First-principles data

## LaSc2Mg3 (space group P4/mmm)
PBEsol results
lowest zone-center optical phonon frequency (negative if imaginary): 77.23 1/cm